Simulation summary

According to r2SCAN+U shifted to the HSE06 gap, triclinic CrVO3 [P-1] has a calculated E_onset − E_g of 0.01 eV, a direct optical absorption onset E_onset at 10 μm⁻¹ of 3.12 eV, a coefficient of direct absorption for 589 nm light of 0.00 per μm and a η_max of an ideal 0.5 μm thick solar cell (direct transitions only) of 9.9 %.

According to r2SCAN+rVV10 shifted to the HSE06 gap, rhombohedral Cs4Y3ScSe8 [R-3m] has a calculated E_onset − E_g of 0.70 eV, a direct optical absorption onset E_onset at 10 μm⁻¹ of 3.35 eV, a coefficient of direct absorption for 589 nm light of 0.00 per μm and a η_max of an ideal 0.5 μm thick solar cell (direct transitions only) of 3.8 %.

According to r2SCAN+rVV10 shifted to the HSE06 gap, Ra2Ca2P2O [I4/mmm] has a calculated E_onset − E_g of 0.03 eV, a direct optical absorption onset E_onset at 10 μm⁻¹ of 2.80 eV, a coefficient of direct absorption for 589 nm light of 4.0 per μm and a η_max of an ideal 0.5 μm thick solar cell (direct transitions only) of 31.2 %.

At the r2SCAN shifted to the HSE06 gap level, tetragonal TlBa2YCu2O7 [P4/mmm] shows a calculated E_onset − E_g of 0.18 eV, a direct optical absorption onset E_onset at 10 μm⁻¹ of 3.01 eV, a coefficient of direct absorption for 589 nm light of 0.00 per μm and a η_max of an ideal 0.5 μm thick solar cell (direct transitions only) of 8.7 %.

At the r2SCAN shifted to the HSE06 gap level, rhombohedral Rb2CoNp3O12 [R-3m] shows a calculated E_onset − E_g of 0.02 eV, a direct optical absorption onset E_onset at 10 μm⁻¹ of 3.88 eV, a coefficient of direct absorption for 589 nm light of 0.00 per μm and a η_max of an ideal 0.5 μm thick solar cell (direct transitions only) of 4.5 %.

At the r2SCAN+rVV10 shifted to the HSE06 gap level, orthorhombic Cs3TlTe4 [Immm] shows a calculated E_onset − E_g of 0.20 eV, a direct optical absorption onset E_onset at 10 μm⁻¹ of 1.90 eV and a η_max of an ideal 0.5 μm thick solar cell (direct transitions only) of 16.1 %.

According to r2SCAN+rVV10 shifted to the HSE06 gap, orthorhombic HfSnTe3 [Pnma] has a calculated E_onset − E_g of 0.22 eV, a direct optical absorption onset E_onset at 10 μm⁻¹ of 1.37 eV, a coefficient of direct absorption for 589 nm light of 20 per μm and a η_max of an ideal 0.5 μm thick solar cell (direct transitions only) of 20.4 %.

At the r2SCAN+U shifted to the HSE06 gap level, La2CoMnO6 [P21/c] shows a calculated E_onset − E_g of 0.60 eV, a direct optical absorption onset E_onset at 10 μm⁻¹ of 3.08 eV, a coefficient of direct absorption for 589 nm light of 0.00 per μm and a η_max of an ideal 0.5 μm thick solar cell (direct transitions only) of 3.2 %.